crystal; space group; system; theory; remark; result
Sc₃AsTe₂; C2/m, no. 12; -; DFT (r2SCAN); -; bulk modulus B0 72 GPa
Ga₃In₅P₈; C2/m, no. 12; -; DFT-LDA; doubtful; near-Fermi-level density of states (DOS, window half-width ≈ 0.4 eV) 0.463 states/eV per atom
Ca2BiO4; Fd-3m; (111) surface, ending in 2.5 O (out of 4 O) over 3 Ca, from the bulk band edges; DFT (r2SCAN); -; surface electron affinity (EA) 6.0 eV
InLi₈O₆; R3̄, no. 148; -; DFT (r2SCAN); -; "average Bader volume per Li atom 2.9 Å^3; average Bader volume per In atom 11.4 Å^3; average Bader volume per O atom 16.6 Å^3"
Gd4AsSe3; R-3m; -; DFT (r2SCAN); -; "highest magnetic moment on any atom 7.07 μ_B; volume magnetization μ0M 0.00 T; magnitude of the spin polarisation of the Fermi-level density of states 0.00 %; energy of the lowest non-ferromagnetic order relative to the ferromagnetic state -38 meV per magnetic atom"
Cr₂InNa₃Se₆; C2/m, no. 12; -; DFT (r2SCAN); -; "convex hull distance ΔE_hull 13 meV per atom; atomization energy per atom 3.38 eV atom⁻¹; crystal density 4.82 g/cm³"
CsNiCuH6; P312; -; DFT (r2SCAN); -; "convex hull distance ΔE_hull 39 meV per atom; atomization energy per atom 2.69 eV atom⁻¹; crystal density 3.98 g/cm³"
AlAu₂Cu₆; C2/m, no. 12; -; DFT (r2SCAN); -; "R at λ = 450 nm 55 %; R at λ = 550 nm 69 %; R at λ = 633 nm 78 %; R at λ = 650 nm 79 %"
Zr₃Dy₄O₁₂; P1̄, no. 2; -; DFT (r2SCAN); -; average volume per atom 13 Å³/atom
SnS₂O₆F₂; P2₁/c, no. 14; -; r2SCAN+rVV10; -; effective mass of electrons 1.30 m₀
hexagonal Y₂O₂S; -; -; DFT (r2SCAN); -; cv at 298 K 0.432 kJ/(kg K)
Ni₉CoHf₂; P4/mmm, no. 123; -; DFT (r2SCAN); -; "volume magnetization μ0M 0.36 T; spin polarization at the Fermi level -85 %"
BaBO₃; P1, no. 1; under 1.5 GPa; G0W0+BSE; -; "binding energy E_bind of the lowest momentum-direct exciton 3.174 eV; refractive index at 589 nm including excitonic effects 1.778"
CdK₂GeSe₄; I4̄2m, no. 121; -; B3LYP; -; calculated band gap 3.2 eV
ZnCuIrMg; Pmmm, no. 47; -; DFT (r2SCAN); -; "magnesium electric field gradient (Vzz) 1.94 ×10²¹ V/m²; Mg-site field-gradient asymmetry parameter 0.15; absolute value of eQV_zz/h at the magnesium nucleus 9.33 MHz; highest ν_NQR(Mg) 2.79 MHz; copper electric field gradient (Vzz) 6.20 ×10²¹ V/m²; Cu-site field-gradient asymmetry parameter 0.02"
GaIn₅S₆; P2₁/m, no. 11; -; hybrid DFT (HSE06); -; calculated band gap 1.6 eV
Immm RbO(011) on P42/mnm TiO2(100); -; -; r2SCAN+rVV10; -; "separation work 0.588 J/m²; shortest interfacial contact distance 2.77 Å; interfacial dipole shift -3.70 eV"
SnAu₂MgLi₄; P4̄m2, no. 115; -; DFT (r2SCAN); -; "shortest Li–Au bond length 2.77 Å; shortest Mg–Au bond length 2.77 Å; closest Li–Li contact distance 2.78 Å; shortest Li–Sn bond length 2.80 Å"
PbSn2ZnSe4; Cm; -; hybrid DFT (HSE06); -; ΔHf -0.5 eV atom⁻¹
CaPtAs; I41md; -; DFT (r2SCAN); -; average volume per atom 21 Å³/atom
C₄H₂Cl₂N₄O₂; C2/c, no. 15; carbon vacancy defect (Vac(C)), Wyckoff position 8f (0.11, 0.43, 0.12); r2SCAN+rVV10 with HSE06 band edges; -; "E(+/0) - E_VBM 0.76 eV; E_CBM - E(+/0) 2.74 eV; E(0/−) - E_VBM 3.26 eV; E_CBM - E(0/−) 0.24 eV; E(−/2−) - E_VBM 3.39 eV; E_CBM - E(−/2−) 0.11 eV"
orthorhombic BeSiN₂; Pna2₁, no. 33; silicon-on-nitrogen antisite (Si(N)), 4a (0.08, 0.62, 0.37); r2SCAN with HSE06 band edges; further charges may be stable; "E(3+/2+) - E_VBM 1.75 eV; E_CBM - E(3+/2+) 4.75 eV; E(2+/+) - E_VBM 2.32 eV; E_CBM - E(2+/+) 4.18 eV; E(+/0) - E_VBM 2.72 eV; E_CBM - E(+/0) 3.78 eV"
Cu₂SiS₃; Cmc2₁, no. 36; silicon-on-sulfur antisite (Si(S)), 4a (0, 0.34, 0.84); r2SCAN with HSE06 band edges; further charges may be stable; "unpaired-spin count for q = 0 0.00; unpaired-spin count for q = -1 1; unpaired-spin count for q = -2 0.00"
NH₄BPO₄F; P2₁3, no. 198; electrons; HSE06 + SOC; -; "maximum power factor divided by relaxation time at 300 K 3.1 ×10¹⁰ W/(m K² s); maximum power factor divided by relaxation time at 600 K 8.8 ×10¹⁰ W/(m K² s); maximum power factor divided by relaxation time at 900 K 16 ×10¹⁰ W/(m K² s)"